Simulation summary

Q: What does DFT-r2SCAN give for Rh2 Sn1 V1 (#139)?
A: The electronic DOS at the Fermi energy is 0.37 per eV per atom.